{"compound": "NaAlGe", "space_group": "P4/nmm, No. 129", "method": "r2SCAN", "absorption of a small sphere in water (400 to 700 nm) [μm²/μm³]": 3.0, "absorption of a small sphere in water (700 to 1350 nm) [μm²/μm³]": 0.77}
{"compound": "CuIn2AsSe2", "space_group": "I-4m2, No. 119", "method": "r²SCAN+rVV10", "absorption of a small sphere in water (400 to 700 nm) [μm²/μm³]": 7.5, "absorption of a small sphere in water (700 to 1350 nm) [μm²/μm³]": 3.0}
{"compound": "Sc2TiAuN", "space_group": "P4/mmm, No. 123", "method": "r2SCAN", "absorption of a small sphere in water (400 to 700 nm) [μm²/μm³]": 17, "absorption of a small sphere in water (700 to 1350 nm) [μm²/μm³]": 5.8}
{"compound": "YMg2Pt9", "space_group": "R-3m", "method": "r2SCAN", "absorption of a small sphere in water (400 to 700 nm) [μm²/μm³]": 16, "absorption of a small sphere in water (700 to 1350 nm) [μm²/μm³]": 3.9}
{"compound": "Zr3RhIr2Zn3", "space_group": "P-62m, No. 189", "method": "r2SCAN", "absorption of a small sphere in water (400 to 700 nm) [μm²/μm³]": 12, "absorption of a small sphere in water (700 to 1350 nm) [μm²/μm³]": 6.0}
{"compound": "LaMg2Bi2", "space_group": "Cmcm, No. 63", "method": "r²SCAN+rVV10", "absorption of a small sphere in water (400 to 700 nm) [μm²/μm³]": 13, "absorption of a small sphere in water (700 to 1350 nm) [μm²/μm³]": 5.6}
{"compound": "NbV6Sn6", "space_group": "P6/mmm, No. 191", "method": "r2SCAN", "absorption of a small sphere in water (400 to 700 nm) [μm²/μm³]": 13, "absorption of a small sphere in water (700 to 1350 nm) [μm²/μm³]": 4.6}
{"compound": "Sc4AuSnN2", "space_group": "P-6m2", "method": "r2SCAN", "absorption of a small sphere in water (400 to 700 nm) [μm²/μm³]": 23, "absorption of a small sphere in water (700 to 1350 nm) [μm²/μm³]": 6.8}
{"compound": "Ti2Rh3Sn", "space_group": "P-3m1, No. 164", "method": "r2SCAN", "absorption of a small sphere in water (400 to 700 nm) [μm²/μm³]": 8.7, "absorption of a small sphere in water (700 to 1350 nm) [μm²/μm³]": 5.7}
{"compound": "Zr6NiIr5", "space_group": "Immm, No. 71", "method": "r2SCAN", "absorption of a small sphere in water (400 to 700 nm) [μm²/μm³]": 16, "absorption of a small sphere in water (700 to 1350 nm) [μm²/μm³]": 5.4}
{"compound": "Sr2Pd2ZnGa", "space_group": "Ibam, No. 72", "method": "r2SCAN", "absorption of a small sphere in water (400 to 700 nm) [μm²/μm³]": 31, "absorption of a small sphere in water (700 to 1350 nm) [μm²/μm³]": 4.4}
{"compound": "Ca6Pd5Ag", "space_group": "Cmmm, No. 65", "method": "r2SCAN", "absorption of a small sphere in water (400 to 700 nm) [μm²/μm³]": 39, "absorption of a small sphere in water (700 to 1350 nm) [μm²/μm³]": 3.1}
{"compound": "Eu2AsI", "space_group": "R-3m", "method": "r²SCAN+rVV10", "absorption of a small sphere in water (400 to 700 nm) [μm²/μm³]": 8.5, "absorption of a small sphere in water (700 to 1350 nm) [μm²/μm³]": 5.3}
{"compound": "Ag3Au12In", "space_group": "P-6m2, No. 187", "method": "r2SCAN", "absorption of a small sphere in water (400 to 700 nm) [μm²/μm³]": 30, "absorption of a small sphere in water (700 to 1350 nm) [μm²/μm³]": 1.6}
{"compound": "Ni2Rh5Pt", "space_group": "I4/mmm, No. 139", "method": "r2SCAN", "absorption of a small sphere in water (400 to 700 nm) [μm²/μm³]": 8.1, "absorption of a small sphere in water (700 to 1350 nm) [μm²/μm³]": 1.9}
{"compound": "B2 VRu", "space_group": "Pm-3m", "method": "r2SCAN", "absorption of a small sphere in water (400 to 700 nm) [μm²/μm³]": 7.0, "absorption of a small sphere in water (700 to 1350 nm) [μm²/μm³]": 4.3}
{"compound": "FeCu5Ga2", "space_group": "P4/mmm", "method": "r2SCAN", "absorption of a small sphere in water (400 to 700 nm) [μm²/μm³]": 19, "absorption of a small sphere in water (700 to 1350 nm) [μm²/μm³]": 4.1}
{"compound": "ZnTe", "space_group": "Cmcm", "method": "r²SCAN+rVV10", "absorption of a small sphere in water (400 to 700 nm) [μm²/μm³]": 5.4, "absorption of a small sphere in water (700 to 1350 nm) [μm²/μm³]": 7.4}
{"compound": "Pd2BiSb", "space_group": "P-6m2", "method": "r2SCAN", "absorption of a small sphere in water (400 to 700 nm) [μm²/μm³]": 21, "absorption of a small sphere in water (700 to 1350 nm) [μm²/μm³]": 2.9}
{"compound": "Sc5Ge3S", "space_group": "P63/mcm, No. 193", "method": "r2SCAN", "absorption of a small sphere in water (400 to 700 nm) [μm²/μm³]": 13, "absorption of a small sphere in water (700 to 1350 nm) [μm²/μm³]": 5.6}
{"compound": "Ba4PdZn3", "space_group": "Pmm2", "method": "r2SCAN", "absorption of a small sphere in water (400 to 700 nm) [μm²/μm³]": 33, "absorption of a small sphere in water (700 to 1350 nm) [μm²/μm³]": 6.8}
{"compound": "ScZr12In3", "space_group": "P4/mmm, No. 123", "method": "r2SCAN", "absorption of a small sphere in water (400 to 700 nm) [μm²/μm³]": 15, "absorption of a small sphere in water (700 to 1350 nm) [μm²/μm³]": 4.3}
{"compound": "NiRh6Ir5", "space_group": "Cmmm, No. 65", "method": "r2SCAN", "absorption of a small sphere in water (400 to 700 nm) [μm²/μm³]": 6.6, "absorption of a small sphere in water (700 to 1350 nm) [μm²/μm³]": 1.6}
{"compound": "V2W6Al", "space_group": "C2/m", "method": "r2SCAN", "absorption of a small sphere in water (400 to 700 nm) [μm²/μm³]": 9.7, "absorption of a small sphere in water (700 to 1350 nm) [μm²/μm³]": 3.4}
{"compound": "TaGeAs", "space_group": "P4/nmm, No. 129", "method": "r2SCAN", "absorption of a small sphere in water (400 to 700 nm) [μm²/μm³]": 6.9, "absorption of a small sphere in water (700 to 1350 nm) [μm²/μm³]": 3.2}
{"compound": "HfNi4Si2", "space_group": "P42/mnm", "method": "r2SCAN", "absorption of a small sphere in water (400 to 700 nm) [μm²/μm³]": 21, "absorption of a small sphere in water (700 to 1350 nm) [μm²/μm³]": 4.8}
{"compound": "Ta5Tc3", "space_group": "P4/mmm", "method": "r2SCAN", "absorption of a small sphere in water (400 to 700 nm) [μm²/μm³]": 7.5, "absorption of a small sphere in water (700 to 1350 nm) [μm²/μm³]": 4.2}
{"compound": "Ca2LaN", "space_group": "P4/nmm", "method": "r²SCAN+rVV10", "absorption of a small sphere in water (400 to 700 nm) [μm²/μm³]": 45, "absorption of a small sphere in water (700 to 1350 nm) [μm²/μm³]": 11}
{"compound": "La2Ir4CuP3", "space_group": "P-4m2, No. 115", "method": "r2SCAN", "absorption of a small sphere in water (400 to 700 nm) [μm²/μm³]": 13, "absorption of a small sphere in water (700 to 1350 nm) [μm²/μm³]": 3.9}
{"compound": "IrBi2", "space_group": "P21/c, No. 14", "method": "r²SCAN+rVV10", "absorption of a small sphere in water (400 to 700 nm) [μm²/μm³]": 8.0, "absorption of a small sphere in water (700 to 1350 nm) [μm²/μm³]": 3.1}
{"compound": "Ba2CaBiO5", "space_group": "Cmc21, No. 36", "method": "r2SCAN", "absorption of a small sphere in water (400 to 700 nm) [μm²/μm³]": 2.9, "absorption of a small sphere in water (700 to 1350 nm) [μm²/μm³]": 7.0}
{"compound": "Sc6GeTe5", "space_group": "C2/m, No. 12", "method": "r2SCAN", "absorption of a small sphere in water (400 to 700 nm) [μm²/μm³]": 12, "absorption of a small sphere in water (700 to 1350 nm) [μm²/μm³]": 13}